Q: What does r2SCAN meta-GGA give for tetragonal LaNi2Sn2 intermetallic (No. 139)?
A: The volume of the conventional unit cell (10 atoms) is 208.2 Å³.

Q: What does r2SCAN+U give for Zn10Ni3O16 (Pmn21)?
A: The volume of the conventional unit cell is 584.6 Å³, the number of formula units Z is 2 and the volume per atom is 10.08 Å³.

Task: estimate the DFT (PBE) result for MnHf(BO3)2 (R-3).
Answer: volume of the conventional unit cell (hexagonal axes) 316.8 Å³ and number of atoms in the cell 30

Task: estimate the AM05 result for trigonal Ru2Pt7 intermetallic (No. 162).
Answer: volume of the conventional unit cell (Z = 1) 130.5 Å³

Task: estimate the DFT (PBE) result for orthorhombic GeSb2Se2Te2 (No. 44).
Answer: volume of the conventional unit cell (Z = 2) 426.5 Å³

Task: estimate the r2SCAN meta-GGA result for orthorhombic titanium phosphide Ti3P (No. 63).
Answer: volume of the conventional unit cell (Z = 4) 247.2 Å³

Q: What does r2SCAN meta-GGA give for Gd2Au2Sn (P4/mbm)?
A: The volume of the conventional unit cell (Z = 2) is 240.0 Å³.

Q: What does DFT-LDA give for monoclinic ordered AgGaS0.5Se1.5 (No. 5)?
A: The volume of the conventional unit cell (16 atoms) is 361.9 Å³.

Q: What does r2SCAN+U+rVV10 give for rhombohedral palladium vanadium fluoride PdV2F12 (No. 148)?
A: The volume of the conventional unit cell (hexagonal axes) is 554.9 Å³, the number of atoms in the cell is 45 and the volume per atom is 12.33 Å³.

Q: What does r2SCAN meta-GGA give for orthorhombic magnesium rhodium silicide Mg2Rh3Si (No. 65)?
A: The volume of the conventional unit cell is 165.5 Å³, the number of atoms in the cell is 12 and the volume per atom is 13.79 Å³.

Q: What does r2SCAN meta-GGA give for MoReP (Pnma)?
A: The volume of the conventional unit cell (Z = 4) is 167.8 Å³.

Task: estimate the r2SCAN+rVV10 result for triclinic AlPS3Se (No. 1).
Answer: volume of the conventional unit cell (Z = 1) 138.4 Å³ and volume per atom 23.07 Å³

Q: What does r2SCAN meta-GGA give for rhombohedral ZnAl3 intermetallic (No. 166)?
A: The volume of the conventional unit cell (hexagonal axes) is 187.3 Å³, the number of atoms in the cell is 12 and the volume per atom is 15.61 Å³.

Q: What does r2SCAN meta-GGA give for tetragonal Mg2TiIn4 intermetallic (No. 139)?
A: The volume of the conventional unit cell is 317.9 Å³ and the number of formula units Z is 2.

Q: What does r2SCAN meta-GGA give for trigonal barium gallium tin hydride BaGaSnH (No. 156)?
A: The volume of the conventional unit cell is 97.08 Å³ and the number of atoms in the cell is 4.

Task: estimate the HSE06 hybrid DFT result for cubic AtIn (No. 225).
Answer: volume of the conventional unit cell 360.7 Å³ and number of atoms in the cell 8

Q: What does SevenNet-l3i5 (machine-learned potential) give for rhombohedral BaAuCuZn intermetallic (No. 160)?
A: The volume of the conventional unit cell (hexagonal axes) is 299.8 Å³ and the number of atoms in the cell is 12.

Q: What does MACE-MPA-0 (machine-learned potential) give for hexagonal Y3Ir2CuAl3 intermetallic (No. 189)?
A: The volume of the conventional unit cell (9 atoms) is 172.9 Å³.

Task: estimate the MACE-MPA-0 (machine-learned potential) result for tetragonal barium strontium cobalt phosphide BaSrCo4P8 (No. 123).
Answer: volume of the conventional unit cell 239.9 Å³ and number of formula units Z 1

Q: What does DFT (PBEsol) give for In4PAs2Sb (R3m)?
A: The volume of the conventional unit cell (hexagonal axes, 24 atoms) is 696.3 Å³ and the volume per atom is 29.01 Å³.

Q: What does r2SCAN+rVV10 give for trigonal cesium cerium chloride Cs2CeCl6 (No. 164)?
A: The volume of the conventional unit cell is 285.3 Å³ and the number of formula units Z is 1.

Task: estimate the r2SCAN meta-GGA result for trigonal lead cadmium telluride Pb2CdTe3 (No. 164).
Answer: volume of the conventional unit cell 195.1 Å³ and number of atoms in the cell 6

Q: What does BLYP give for Ti2HfCN2 (P-3m1)?
A: The volume of the conventional unit cell is 66.09 Å³, the number of formula units Z is 1 and the volume per atom is 11.02 Å³.

Q: What does DFT (PBEsol) give for tetragonal strontium silver sulfide SrAg2S2 (No. 141)?
A: The volume of the conventional unit cell is 457.7 Å³ and the number of formula units Z is 4.